{"formula": "BaAuIn", "sg": "P-6m2", "xc": "r2SCAN meta-GGA", "ab-plane ρ × λ [10⁻¹⁶ Ω m²]": 17.41, "ρλ along the c-axis [10⁻¹⁶ Ω m²]": 14.13}
{"formula": "AlZr", "sg": "P-3m1", "xc": "r2SCAN meta-GGA", "ab-plane ρ × λ [10⁻¹⁶ Ω m²]": 9.391, "ρλ along the c-axis [10⁻¹⁶ Ω m²]": 43.20}
{"formula": "NiSn", "sg": "P6_3/mmc", "xc": "DFT (PBEsol)", "ab-plane ρ × λ [10⁻¹⁶ Ω m²]": 6.958, "ρλ along the c-axis [10⁻¹⁶ Ω m²]": 14.13}
{"formula": "PdCu", "sg": "R-3m", "xc": "r2SCAN meta-GGA", "ab-plane ρ × λ [10⁻¹⁶ Ω m²]": 7.294, "ρλ along the c-axis [10⁻¹⁶ Ω m²]": 11.95}
{"formula": "CaCu2P2", "sg": "P-3m1", "xc": "DFT (PBEsol)", "ab-plane ρ × λ [10⁻¹⁶ Ω m²]": 8.871, "ρλ along the c-axis [10⁻¹⁶ Ω m²]": 17.84, "νH": 0.351, "isotropic aggregate VP [km s⁻¹]": 5.316, "transverse elastic wave velocity in the polycrystal [km s⁻¹]": 2.548, "θD from the mean sound velocity [K]": 333.0}
{"formula": "NiCuAl2", "sg": "P-6m2", "xc": "SOGGA11", "ab-plane ρ × λ [10⁻¹⁶ Ω m²]": 10.70, "ρλ along the c-axis [10⁻¹⁶ Ω m²]": 10.16}
{"formula": "body-centered cubic Mo", "case": "under uniaxial strain of +1.5% in the [001] direction", "xc": "AM05", "ab-plane ρ × λ [10⁻¹⁶ Ω m²]": 5.903, "ρλ along the c-axis [10⁻¹⁶ Ω m²]": 6.012, "strain-induced change in total energy [meV per atom]": 4.750, "uniaxial stress (tension positive) [GPa]": 6.381}
{"formula": "Hf3Si", "sg": "I4/mmm", "xc": "r2SCAN meta-GGA", "ab-plane ρ × λ [10⁻¹⁶ Ω m²]": 14.12, "ρλ along the c-axis [10⁻¹⁶ Ω m²]": 20.50}